Calculated properties

LaIrGe2Si in I4mm / DFT (r2SCAN) / calculated band gap with spin-orbit coupling: 0.00 eV
LaCo$_2$Ga in P6$_3$/mmc / DFT (r2SCAN) (remark: doubtful) / density of states within about 0.2 eV of the Fermi level: 0.692 states/eV per atom
ThPo$_2$I$_2$ in C2/m / r2SCAN+rVV10 / energy above hull: 0.0 meV/atom / cohesive energy: 3.88 eV/atom / density: 7.29 g/cm³ / formation energy with spin-orbit coupling: -1.003 eV/atom
Fe$_7$GaAl$_4$ in P$\bar{3}$m1 / DFT (r2SCAN) / magnetic moment: 1.39 μB per atom